First-principles data

Li₃Cu₄SnO₈ in C2/m | r2SCAN meta-GGA | average QTAIM charge of Li: 0.91 e | average QTAIM charge of Cu: 1.16 e | average QTAIM charge of Sn: 2.51 e | average QTAIM charge of O: -1.24 e
Sc₄Ir₂Zn in R3̄m | r2SCAN meta-GGA | bulk modulus K: 118 GPa
MgCd₂P₂ in P3̄m1 | r2SCAN meta-GGA | E above hull: 59 meV per atom | cohesive energy (E_coh): 2.44 eV/atom | D_calc: 5.02 g/cc
BaIn2Ga2 in I4/mmm | r2SCAN meta-GGA | unscreened Drude plasma frequency ħω_p: 5.10 eV | lowest unscreened intraband plasma energy over electric-field directions: 3.67 eV | lowest plasmon frequency: 10.85 eV | −ε1/ε2 at 633 nm: 0.13 | solar energy absorption of an opaque layer: 37 % | daylight transmittance of a 10 nm film: 21 %
Cu₃TlS₆ in Cmmm | PBEsol+DMFT | max. long-lived d moment (PM state): 0.023 μB | maximum short-time (τ = 0) d-shell moment: 0.450 μB | quasiparticle mass renormalization: 1.007
Ni₆Sn₂Si in P6̄2m | r2SCAN meta-GGA | unscreened Drude plasma frequency ħω_p: 3.36 eV | lowest unscreened intraband plasma energy over electric-field directions: 3.12 eV | lowest plasmon frequency: 16.65 eV | −ε1/ε2 at 633 nm: 0.19 | solar energy absorption of an opaque layer: 43 % | daylight transmittance of a 10 nm film: 23 %
WAl2 in I4/mmm | DFT (PBEsol) | density of electronic states g(E) within roughly 0.2 eV on either side of the Fermi level: 0.789 states/eV per atom | average vF: 3.816 10⁵ m/s
Sc₅TiAl₄ in P4/mmm | r2SCAN meta-GGA | magnetization M: 0.00 Bohr magnetons per atom